Simulation summary

r²SCAN+rVV10 gives LuLi3I6 (space group C2) an electron DOS effective mass of 2.2 mₑ, an effective density of states in the conduction band at 300 K of 8.2e+19 cm^-3, a gap to the next-higher conduction band of 0.11 eV, a mh* of 1.4 mₑ, a hole DOS effective mass of 3.6 mₑ and an effective density of states for holes at T = 300 K of 1.7e+20 cm^-3.